Calculated properties

NbWMo4 in P3m1, #156 / GGA-PBEsol / volume of the unit cell 94.18 Å³ / number of formula units Z 1
TaSn in F-43m / WC / unit-cell volume 242.6 Å³ / number of atoms in the cell 8
Cu2CdSnS3Se in Cc, #9 / GGA-PBEsol / unit cell volume 691.5 Å³ / number of atoms in the cell 32
MnCuAu in I4mm, #107 / r²SCAN / volume of the conventional unit cell (6 atoms) 87.90 Å³
wurtzite CdO / LDA / conventional cell volume (4 atoms) 63.28 Å³
RbKSc2P2O in I4mm, #107 / GGA-PBEsol / cell volume V 311.1 Å³ / number of formula units Z 2
Ti2TaMo2 in R-3m / r²SCAN+rVV10 / unit cell volume (hexagonal axes) 244.2 Å³ / number of formula units Z 3
Zr2AsS2 in R-3m, #166 / r²SCAN / volume of the conventional unit cell (hexagonal axes, Z = 3) 339.1 Å³
Hf2ZrGeO8 in Pmm2, #25 / GGA-PBE / volume of the conventional unit cell 134.0 Å³ / number of formula units Z 1
SbP4TaO10 in Pc, #7 / MACE-MPA-0 (machine-learned potential) / unit cell volume 488.7 Å³ / number of formula units Z 2
Na4MgCd in I422 / GGA-PBEsol / unit cell volume (12 atoms) 369.0 Å³
La4Co2O9 in C2, #5 / r²SCAN+U / unit cell volume (30 atoms) 393.0 Å³
TaCoGe in Pnma, #62 / GGA-PBE / unit cell volume (12 atoms) 169.3 Å³
SrIrB in Cmce / r²SCAN / conventional cell volume 473.3 Å³ / number of atoms in the cell 24 / volume per atom 19.72 Å³
In3BN4 in P3m1, #156 / PET-OMat-S (machine-learned potential) / cell volume (Z = 1) 109.2 Å³
SmAlGe in I41md, #109 / r²SCAN / unit cell volume (12 atoms) 259.1 Å³ / volume per atom 21.59 Å³